DFT results

TaVS5 (I4mm); PBE; unit-cell volume 440.0 Å³; number of formula units Z 2
Rb2CdF2Cl2 (I4/mmm); BEEF-vdW; unit-cell volume (14 atoms) 363.1 Å³
SrAlGe (P-6m2); r2SCAN; unit-cell volume (3 atoms) 76.35 Å³
CuB6S3 (C2/m); PBE; unit-cell volume (Z = 4) 462.4 Å³
YGeBi (Cmcm); PBEsol; unit-cell volume (12 atoms) 296.1 Å³
La3Ni4Si2 (C2/m); PBEsol; unit-cell volume (Z = 2) 341.1 Å³
TeAsI (C2/m); vdW-DF3-opt1; unit-cell volume 374.7 Å³; number of formula units Z 4; volume per atom 31.23 Å³
Rh12TiAl3 (Fmm2); PBEsol; unit-cell volume (Z = 4) 878.6 Å³
4H-zinc(II) sulfide (P6_3mc); vdW-DF-C09; unit-cell volume 158.1 Å³; number of atoms in the cell 8; volume per atom 19.76 Å³
cubic strontium tin oxide; PBE+D3(BJ); unit-cell volume 69.66 Å³; number of atoms in the cell 5; volume per atom 13.93 Å³
PbMgSnHgTe4 (P2/m); PBEsol; unit-cell volume 235.7 Å³; number of atoms in the cell 8
GaAlO3 (R-3); PBE; unit-cell volume (hexagonal axes, 30 atoms) 280.8 Å³
CaTcF6 (Fm-3m); r2SCAN; unit-cell volume 581.5 Å³; number of formula units Z 4; volume per atom 18.17 Å³
ScMnPdPt (F-43m); r2SCAN; unit-cell volume 261.8 Å³; number of formula units Z 4
In4SeS5 (Pmmn); r2SCAN+rVV10; unit-cell volume 486.4 Å³; number of formula units Z 2
RbInTe2 (I4/mcm); r2SCAN; unit-cell volume (16 atoms) 599.0 Å³